{"formula": "LiCuAl₂Se₂S₂", "sg": "C2", "xc": "r²SCAN", "volume [Å³ per atom]": 20.5}